Calculated properties

At the HSE06+SOC level, holes in ordered SnSe0.2S0.8 (C2/m, no. 12) shows a maximum S²σ/τ at 600 K for abs(S) ≥ 100 μV/K of 25 ×10¹⁰ W/(m K² s) and a maximum S²σ/τ at 900 K for abs(S) ≥ 100 μV/K of 52 ×10¹⁰ W/(m K² s).

According to r2SCAN, Mn2RuSi (Pmm2, no. 25) has a ρ × λ (worst axis) of 56.5 ×10⁻¹⁶ Ω m².

According to PBEsol, the (010) surface of RuCoCu2Al5 (Imm2) (18.5 Å film) has an electronic DOS in a window of about ±0.2 eV centered on the Fermi energy of 0.621 states/eV per atom, a spin polarization ratio near the Fermi energy of -8.32 % and a maximum local spin moment of 0.993 Bohr magnetons.

According to r2SCAN+rVV10, a (110) slab of chalcopyrite CaGeN2 has a surface IP of 4.62 eV.

At the HSE06+SOC level, GaTe (R-3m) shows a Seebeck coefficient Sa of the undoped material at 600 K of -376 μV K⁻¹, a Seebeck coefficient Sa of the undoped material at 900 K of -296 μV K⁻¹, a Seebeck coefficient along c at zero doping and T = 600 K of 239 μV K⁻¹ and a Seebeck coefficient along c at zero doping and T = 900 K of 154 μV K⁻¹.

At the PBEsol level, Ge5Sn3 (R3m) (remark: without LO-TO splitting) shows a highest-frequency Γ mode without LO–TO splitting of 252 1/cm.

At the r2SCAN level, YSc4O (Cmcm) shows an intrinsic resistivity at 300 K of 110.0 μΩ·cm.

According to r2SCAN, CeMgSi2 (I41/amd) has a V/N of 20.9 Å3/atom.

According to r2SCAN+rVV10, Eu3As2S8 (R-3c, no. 167) (calculated at 300 K) has a median mean free path of heat-carrying phonons of 3.8 nm, a median vg of heat-carrying phonons of 1.5 km/s and a median lifetime of heat-carrying phonons of 2.1 ps.

According to r2SCAN+rVV10, CsK2MgBr5 (Immm) has an energy above the convex hull of 28 meV per atom, an E_coh per atom of 3.23 eV per atom and a ρ of 3.43 g cm⁻³.

According to r2SCAN+rVV10, K4Ac3PaSe8 (R-3m, no. 166) has an Ac-6d N(EF) per eV per Ac atom of 0.42, an Ac-5f N(EF) per eV per Ac atom of 0.019, a Pa-6d N(EF) per eV per Pa atom of 0.43, a Pa-5f N(EF) per eV per Pa atom of 1.88 and a Se-4p N(EF) per eV per Se atom of 0.029.

According to r2SCAN, LiScNiSn (F-43m, no. 216) has a bulk modulus B0 of 99 GPa.